According to r2SCAN meta-GGA, Cr₂BiNa₃S₆ in C2/m, #12 has an effective density of states in the valence band at room temperature of 8.3e+19 cm^-3, a spacing between the uppermost valence band and the next one of like spin of 0.91 eV and a depth of the opposite-spin valence-band top below the VBM of 0.55 eV. At the PET-OMat-S (machine-learned potential) level, In substituting for Nb in NbS in P-3m1, #164 (1 in 18) shows a substitutional energy of 2.46 eV. According to r2SCAN+U and HSE06, CsNiF3 in R-3m has a static ε_r of 6.0. At the r2SCAN+D3(BJ) level, ordered Ba₁.₅Sr₁.₅OS₂ in Cm, #8 shows a direction-averaged hole mass m_h (harmonic mean) of 0.756 m_e and a Ba₃OS₂–Sr₃OS₂ mixing energy (P-3m1 endmembers as reference) of 22.09 meV per atom.